Compound & Symmetry & System & Method & Remark & Result \\
\hline
Ni2Cu5Ga & Pbam & - & r2SCAN meta-GGA & - & resistivity times mean free path along worst axis 15.8 ×10⁻¹⁶ Ω m² \\
monoclinic potassium pyruvate & P2$_{1}$/c & hole carriers & HSE06 with spin–orbit coupling & The holes are so heavy that they may hop rather than move in bands, which the calculation assumes & Seebeck coefficient at 900 K (doping 1e+18 per cm³) 816 μV/K; Seebeck coefficient at 900 K (doping 1e+19 per cm³) 618 μV/K; Seebeck coefficient at 900 K (doping 1e+20 per cm³) 419 μV/K; Seebeck coefficient at 900 K (doping 1e+21 per cm³) 217 μV/K \\